Computed values

crystal  symmetry  case  method  remark  result
Zn5S3F4  No. 20  -  DD-r2SCANH with spin-orbit coupling  -  DD-r²SCANH E_g(min. direct) − E_g(fundamental) 0.00 eV
MgPtPd2  No. 123  -  r2SCAN  -  volume 15.2 A^3/atom
Ba2CaMg2  No. 11  -  r2SCAN  -  closest Mg–Mg contact distance 3.06 angstrom; minimum Ca–Mg interatomic distance 3.36 angstrom; minimum Ba–Mg interatomic distance 3.61 angstrom
MgCo  No. 227  neutral Va_Co (site 2 of 2), 24-atom cell, Mg-rich  r2SCAN+rVV10  doubtful: it includes the strain energy of another functional's geometry  formation energy 0.92 eV
KLaSiS4  P21/m  -  r2SCAN+rVV10  has imaginary modes  most negative vibrational frequency of the lattice -35 cm-1; highest phonon frequency ω_max 596 cm-1; highest LO phonon frequency at Γ 596 cm-1
W3RhAl4  Cmmm  -  BEEF-vdW  -  DOS near E_F (about ±0.2 eV) 0.486 states/eV per atom
Li5PS  No. 123  -  r2SCAN+D3(BJ)-ATM  -  lowest zone-centre optic mode frequency (negative when imaginary) 171.8 cm-1; average high-frequency dielectric constant 5.196; isotropically averaged refractive index n(λ → ∞) 2.280; linear birefringence (e-ray index minus o-ray index) -0.017
K2MnZr3S8  No. 160  -  r2SCAN+rVV10 shifted to the HSE06 gap  -  computed absorption onset relative to the band gap 0.26 eV; photon energy at which the direct absorption coefficient reaches 10 μm⁻¹ 2.51 eV; direct-transition absorption coefficient α(589 nm) 1.5 per μm; theoretical maximum power conversion efficiency of a 0.5 μm thick solar cell from direct absorption 20.8 %